Computed values

[r²SCAN] Zr₃SiO₈ [I-42m]: calculated band-gap energy = 4.53 eV
[HSE] LaAgCdSb₂ [P3m1], 2 GPa: calculated band-gap energy = 0.50 eV
[r²SCAN] Sc₃CoSn₃ [C2/m]: calculated band-gap energy = 0.00 eV
[LDA] SrPb2Te3 [P-3m1]: calculated band-gap energy = 1.04 eV